Simulation summary

Task: estimate the r2SCAN+rVV10 with HSE06 band edges result for SiS2(010) on La2O2Se(01-11).
Answer: valence band offset of SiS2 with respect to La2O2Se -2.14 eV and conduction band offset of SiS2 with respect to La2O2Se -1.53 eV

Task: estimate the DFT (r2SCAN) result for ZrSbO4 (space group P-1).
Answer: volumetric mass density 5.97 g/cc, energy relative to competing phases 73 meV atom⁻¹ and E_coh 5.81 eV/atom

Q: What does r2SCAN+rVV10 give for YAsOSe2 (space group P4/nmm)?
A: The occupation n_4d per Y atom is 1.3, the occupied Y 4d band center relative to the valence band maximum is -3.87 eV, the occupation n_4s per As atom is 1.9, the occupied As 4s band center relative to the valence band maximum is -10.81 eV, the occupation n_4p per As atom is 2.4 and the occupied As 4p band center relative to the valence band maximum is -3.94 eV.

Q: What does DD-RSH-CAM with spin-orbit coupling give for indium monoselenide (InSe) (space group Pnma)?
A: The calculated minimum direct energy gap less the fundamental gap with the dielectric-dependent range-separated hybrid DD-RSH-CAM is 0.13 eV.

Q: What does DFT (r2SCAN) give for BiNi2Sc2Sb (space group Pm)?
A: The average electron effective mass is 0.75 m_0.

Task: estimate the DFT (r2SCAN) result for Zn5Cu4Ba2 (space group C2/m).
Answer: R(450 nm) 57 %, R(550 nm) 67 %, R(633 nm) 70 % and R(650 nm) 71 %

Task: estimate the HSE06 with spin–orbit coupling result for electron carriers in monoclinic lanthanum niobate.
Answer: maximum PF/τ at room temperature with a Seebeck coefficient of at least 100 μV/K in magnitude 14 ×10¹⁰ W/(m K² s)

Task: estimate the DFT (r2SCAN) result for the Lu–a-ZrO2 interface (remark: a learned potential made the glass; this method failed a lab check: effective work function on HfO₂).
Answer: Φm,eff 3.628 eV

Q: What does hybrid DFT (HSE06) give for TlPbCu2F8 (space group I-4)?
A: The largest sphere-integrated Cu moment magnitude is 0.69 μB and the largest sphere-integrated Tl moment magnitude is 0.16 μB.

Task: estimate the DFT (r2SCAN) result for the (112) facet of BiGaPt2Zr2 (space group I-42d) (outermost layer GaBi, subsurface Pt, from the bulk band edges).
Answer: VBM depth below vacuum 5.08 eV

Task: estimate the DFT (r2SCAN) result for GaZnON (space group Pmc21) (evaluated at temperature T = 600 K).
Answer: κL along a in a single 100 nm grain 10 W/m·K, lattice thermal conductivity along the b axis within a single 100 nm grain 7.7 W/m·K and c-axis lattice thermal conductivity of a single 100 nm grain 8.4 W/m·K

Task: estimate the hybrid DFT (HSE06) result for LuAlO3 (space group Imma).
Answer: ε_inf 3.75, refractive index n 1.94, double refraction 0.052, sub-gap reflectivity R 0.102 and high-frequency polarizability α∞ 5.66 Å³ per formula unit
In the lab, LuAlO3 (Pnma) shows a refractive index of 1.94 (298 K, Ce-activated).

Q: What does r2SCAN+rVV10 give for AcKPo2 (space group R-3m)?
A: The average K Bader charge is 0.79 e, the average Ac Bader charge is 1.86 e and the average Po Bader charge is -1.32 e.

Q: What does DFT-LDA give for V2WHfSi4 (space group Pmm2)?
A: The calculated energy gap is 0.00 eV.

Task: estimate the DFT (r2SCAN) result for BiRhLa (space group Pnma).
Answer: ε2^inter(3 eV) 14 and ε2^inter(5 eV) 9.3

Q: What does DFT (r2SCAN) give for Ru4Tb3Si12 (space group Cmce)?
A: The average atomic basin volume of terbium from Bader analysis is 15.7 Å^3, the average atomic basin volume of ruthenium from Bader analysis is 18.8 Å^3 and the average atomic basin volume of silicon from Bader analysis is 15.2 Å^3.

Q: What does DFT (PBEsol) give for AgIrTi4 (space group P4/mmm) (P = 8 GPa)?
A: The lowest optical-branch frequency at the BZ center (negative for an imaginary mode) is 94.60 1/cm.

Q: What does DFT (r2SCAN) give for CaRuGe3 (space group I4mm)?
A: The real part of the relative permittivity at 633 nm is -6.6 and the ε2 at 633 nm is 17.

Task: estimate the DFT (r2SCAN) result for Zn7Ba2F18 (space group P-1).
Answer: incompressibility 79 GPa

Q: What does DFT (r2SCAN) give for Au5Pd6Hf (space group Cmmm)?
A: The R(450 nm) is 58 %, the R(550 nm) is 57 %, the R(633 nm) is 58 % and the R(650 nm) is 58 %.

Task: estimate the DFT (r2SCAN) result for AuSe2 (space group Pma2).
Answer: calculated E_gap with SO coupling 0.00 eV

Task: estimate the r2SCAN+rVV10 shifted to the HSE06 gap result for C7H9AuN4S2 (space group P-1).
Answer: refractive index for 589 nm light polarised at an angle of 30° to the b-axis 1.73, principal index of refraction at λ = 589 nm with vibration direction 56° from c 1.99 and principal index of refraction at λ = 589 nm with vibration direction 37° from c 2.04

Q: What does DFT (r2SCAN) give for URhTlS3 (space group Cmcm)?
A: The ωp is 1.83 eV, the rms band velocity at the Fermi level is 2.56 ×10⁵ m/s, the ρ·λ is 43.7 ×10⁻¹⁶ Ω m², the min. plasma freq. is 0.70 eV, the largest principal plasma frequency is 2.99 eV and the best-axis ρλ is 17.3 ×10⁻¹⁶ Ω m².

Task: estimate the r2SCAN with HSE06 band edges result for As on the P site in Ca4SrP8 (space group C2/m) (Wyckoff position 8j (0.22, 0.35, 0.73), chemical potential limit giving the lowest defect formation energy).
Answer: formation energy ΔEf with the Fermi level at the center of the bandgap 0.09 eV

Q: What does r2SCAN and r2SCAN+rVV10 give for Ba4SbPO (space group I4mm)?
A: The wavenumber of the highest-lying longitudinal polar phonon is 310 1/cm.

Task: estimate the DFT (r2SCAN) result for Y2Co4GaGe3 (space group P-4m2).
Answer: average Y Bader charge 1.74 e, average Co Bader charge -0.44 e, average Ga Bader charge -0.04 e and average Ge Bader charge -0.57 e

Task: estimate the r2SCAN+rVV10 result for Bi3SnPt4Ba2 (space group P-4m2).
Answer: calculated energy gap 0.00 eV

Task: estimate the r2SCAN+rVV10 shifted to the HSE06 gap result for Rb2SiBrCl5 (space group I4mm).
Answer: RI at 589 nm (polarization ⊥ c) 1.76 and refractive index along the c axis at 589 nm 1.79

Task: estimate the DFT (r2SCAN) result for PtAgLa2O6 (space group C2/m).
Answer: Néel temperature 56 K, TMF 98 K, Weiss temperature 41 K, bandwidth of the spin-wave dispersion 88 meV and maximum magnon velocity v_max 24 km/s

Q: What does DFT (r2SCAN) give for BeK2S2 (space group Ibam)?
A: The magnitude of CQ(Be) is 0.082 MHz, the highest ν_NQR(Be) is 0.044 MHz, the zz component of the S electric-field-gradient tensor in its principal axis system is -3.91 ×10²¹ V/m², the S quadrupolar asymmetry parameter ηQ is 0.17, the magnitude of CQ(S) is 6.55 MHz and the highest ν_NQR(S) is 3.29 MHz.

Q: What does r2SCAN with spin–orbit coupling give for hafnium disulfide (HfS2) (space group P21/m)?
A: The Seebeck coefficient at zero doping and 900 K with 1/τ(E) ∝ DOS(E) is -630 uV/K.

Q: What does DFT (r2SCAN) give for MnMgCa2Se4 (space group P2/m)?
A: The modulus of rigidity is 35.8 GPa, the tensile modulus is 89.6 GPa, the transverse contraction ratio is 0.25, the volumetric mass density is 4.27 g/cc, the incompressibility K is 59.9 GPa and the elastic anisotropy index Aᵁ is 0.01.